Formula, Space group, Functional, Result
antifluorite lithium selenide, Fm3̄m, PBEsol, unit cell volume (Z = 4) 210.3 Å³
Sc₂CF₂, P3̄m1, HISS+SOC, unit cell volume (Z = 1) 65.48 Å³
NaCl-type sodium iodide, -, PBE+D3, unit cell volume 262.9 Å³; number of formula units Z 4
HgTh₆Te₅, P4/mmm, r2SCAN+rVV10, unit cell volume 339.7 Å³; number of formula units Z 1
zirconium monotelluride, P6̄m2, PET-MAD-S 1.6 (machine-learned potential), unit cell volume (Z = 1) 48.76 Å³; volume per atom 24.38 Å³
Co2Hf3Ge4, C2/m, PBEsol, unit cell volume (18 atoms) 282.3 Å³; volume per atom 15.69 Å³
hcp iridium, P6₃/mmc, vdW-DF-C09, unit cell volume 28.53 Å³; number of atoms in the cell 2; volume per atom 14.27 Å³
FeB-type titanium monoboride, -, BEEF-vdW, unit cell volume 84.95 Å³; number of atoms in the cell 8
MoPd₄, I4/m, MACE-MPA-0 (machine-learned potential), unit cell volume (10 atoms) 152.9 Å³; volume per atom 15.29 Å³
ordered Y₄FeIn₀.₅Ga₂.₅, I4/mmm, PET-OMat-S (machine-learned potential), unit cell volume (32 atoms) 721.3 Å³
Sc7GaN8, Cmmm, r2SCAN+rVV10, unit cell volume 355.1 Å³; number of formula units Z 2; volume per atom 11.10 Å³
antifluorite Be₂Si, -, SevenNet-l3i5 (machine-learned potential), unit cell volume (Z = 4) 147.4 Å³